Computed values

Compound & Symmetry & Case & Theory & Remark & Result & experiment \\
\hline
ZnxFe1−xV2O4 (x = 0.5) & I41/a, No. 88 & random substitutional alloy & r²SCAN+U & - & volume 10.8 Å^3/atom & - \\
HfNb4C3NH & Cm, No. 8 & - & DFT-r2SCAN & - & B_0 262 GPa & - \\
Fr3CoCl5 & I4/mcm & - & r²SCAN+U+rVV10 & - & distance to the convex hull 0.0 meV per atom; ρ 4.79 g/cm³; ΔH_f (incl. SOC) -1.877 eV per atom & - \\
HfMoCo4Al2 & P4/mmm, No. 123 & double counting: fixed, bands: pbesol, kelvin: 600 & PBEsol+DMFT at 600 K with a fixed double counting & - & proportion of states on the magnetic ions at the poorer edge of the DMFT band gap, defined as 0 if the gap is absent or set by a broad band 0.00 % & - \\
spinel zinc thioindate & - & V_Zn & r²SCAN with HSE06 band edges & further charges may be stable & zero-phonon transition energy for hole capture by the q = +1 defect 1.36 eV; relaxation energy for hole capture in charge state +1 0.75 eV; mean energy of the phonons coupled to hole capture by a centre of charge +1 25 meV; lower-bound Huang-Rhys factor for capture of a hole by the defect with charge +1 30.6; classical hole capture barrier (q = +1) 0.12 eV; peak emission energy E_em for hole capture at charge +1 (if radiative) 0.61 eV & - \\
CoFeGe2O6 & C2/c, No. 15 & - & r²SCAN+U & - & hole mass parallel to the c-axis 5.2 mₑ & - \\
CsNdTe2 & R-3m, No. 166 & - & r²SCAN+rVV10 & - & B_0 29 GPa & - \\
C11H17NO2 & P21, No. 4 & - & r²SCAN+rVV10 & - & electron density-of-states effective mass 3.2 mₑ; effective density of states in the conduction band at 300 K 1.4e+20 per cm³; E_CB2 − E_CB1 0.11 eV; hole effective mass m_h* 5.4 mₑ; hole density-of-states effective mass 5.7 mₑ; effective density of states for holes at T = 300 K 3.4e+20 per cm³ & - \\
Ag2MnGeS4 & I-4 & - & DFT-r2SCAN & - & K/G 3.92; longitudinal wave speed c_L 4.31 km s⁻¹; shear sound velocity 1.88 km s⁻¹; average elastic wave velocity v_m 2.12 km s⁻¹; T_D 225 K; minimum lattice thermal conductivity 0.57 W/(m·K) & - \\
SrLaAsSe & R3m, No. 160 & C_As & DFT-HSE06 & - & trap level E_t − E_v (0/-) 0.69 eV; trap depth E_c − E_t (0/-) 0.68 eV & - \\
Sr5N2Se2 & C2/m, No. 12 & - & r²SCAN and r²SCAN+rVV10 & - & ion-clamped dielectric constant 5.44; lattice contribution to the static dielectric constant 10.7; optical index n 2.33; birefringence 0.052; electronic zero-frequency reflectivity R(0) 0.160; electronic polarizability volume 33.4 Å³ per formula unit & - \\
Hg4SSeTe2 & P-4m2, No. 115 & - & DFT-PBEsol & - & calculated band gap 0.00 eV & - \\
YRe4Si2 & P42/mnm, No. 136 & Pb_Si, substitution level 1/8 & rev-vdW-DF2 & - & density of electronic states g(E) within roughly 0.4 eV on either side of the Fermi level 0.475 states/eV per atom & - \\
RaNb2F11 & Ibam, No. 72 & - & DFT-r2SCAN & - & charge-current spin polarization P_j 100 % & - \\
BaZn(SeO4)2 & R-3, No. 148 & valence-band holes & HSE06 + spin-orbit coupling & - & thermopower S with 1e+18 carriers/cm³ at 600 K 849 μV K⁻¹; thermopower S with 1e+19 carriers/cm³ at 600 K 650 μV K⁻¹; thermopower S with 1e+20 carriers/cm³ at 600 K 452 μV K⁻¹; thermopower S with 1e+21 carriers/cm³ at 600 K 256 μV K⁻¹ & - \\
AgBiO2 & R-3m & - & DFT-HSE06 & doubtful: it includes the strain energy of another functional's geometry & formation energy per atom -0.69 eV per atom & - \\
Ca2O(OH)2 & P-3m1, No. 164 & - & DFT-HSE06 & - & calculated band gap 5.66 eV & - \\
LaBiO2 & Cmcm & - & r²SCAN+rVV10 & - & formation energy per atom -2.52 eV per atom & - \\
TiRh3 & Pm-3m & +3% uniaxial strain along [001] & optB88-vdW & - & calculated band gap 0.00 eV & unstrained TiRh3 (Pm-3m): band gap 0 eV (a metal, no gap) \\
a-HfSiO4 with a crystalline PtTa metal gate, interfacial oxygen 2 nm⁻² & - & - & r²SCAN with HSE06 band edges & a learned potential made the glass; doubtful & E_F − E_v at the interface 4.345 eV & - \\
FeCo2Zn & P4/mmm, No. 123 & - & DFT-r2SCAN & - & resistivity × MFP, worst axis 13.7 ×10⁻¹⁶ Ω m²; charge-current spin polarization P_j 79 % & - \\
AcTc2O8Br & C2/m & - & DFT-r2SCAN & - & minimum Tc–O interatomic distance 1.68 Å; minimum Ac–O interatomic distance 2.58 Å; minimum Ac–Br interatomic distance 3.09 Å & - \\
SrAg3F6 & Cmmm, No. 65 & - & DFT-HSE06 & - & calculated smallest direct band-gap energy E_g,dir 1.43 eV & - \\
copper germanium selenide (Cu2GeSe3) & P31m, No. 157 & Bi_Ge, substitution level 1/6 & vdW-DF & doubtful: it includes the strain energy of another functional's geometry & substitutional energy -0.37 eV & - \\
Li2AlO(BO3) & P21/c, No. 14 & - & DFT-r2SCAN & - & root mean square displacement (RMSD) of Li along the crystallographic a axis at 298 K 0.117 Å; square root of the b-axis mean-square displacement of Li at 298 K 0.107 Å; rms thermal displacement of Li atoms parallel to c at 298 K 0.113 Å; root mean square displacement (RMSD) of Al along the crystallographic a axis at 298 K 0.083 Å; square root of the b-axis mean-square displacement of Al at 298 K 0.070 Å; rms thermal displacement of Al atoms parallel to c at 298 K 0.075 Å & - \\
NaLiMgO2 & P3m1, No. 156 & - & DFT-r2SCAN & - & formation energy per atom -2.15 eV per atom & - \\
BaW(PO4)2 & C2/m, No. 12 & - & r²SCAN+U & - & calculated band gap 2.00 eV & - \\
Y5Ge3 & P63/mcm, No. 193 & - & DFT-r2SCAN & - & phonon contribution to the Helmholtz free energy (T = 50 K) 25 meV per atom; phonon contribution to the Helmholtz free energy (T = 100 K) 20 meV per atom; phonon contribution to the Helmholtz free energy (T = 200 K) -2 meV per atom; phonon contribution to the Helmholtz free energy (T = 298 K) -36 meV per atom; phonon contribution to the Helmholtz free energy (T = 600 K) -183 meV per atom; phonon contribution to the Helmholtz free energy (T = 1000 K) -437 meV per atom & - \\
Fe4AuAl5 & P4/mmm & - & DFT-r2SCAN & - & Fermi-level density of states g(E_F) in the presence of SOC 0.41 per eV per atom & - \\
Nb3Si2 & P4/mbm, No. 127 & neutral V_Nb, 2a site (0, 0, 0), Nb-rich conditions & DFT-r2SCAN & - & formation energy 2.38 eV & - \\
FePd9Sn2 & P4/mmm, No. 123 & - & DFT-r2SCAN & metallic, and in good metals electrons carry most of the heat & K/G 3.06; longitudinal wave speed c_L 4.70 km s⁻¹; shear sound velocity 2.24 km s⁻¹; average elastic wave velocity v_m 2.52 km s⁻¹; T_D 301 K; minimum lattice thermal conductivity 0.82 W/(m·K) & - \\
Li2Cr(PO4)2 & Cc, No. 9 & - & DFT-HSE06 & - & calculated band gap 1.86 eV & - \\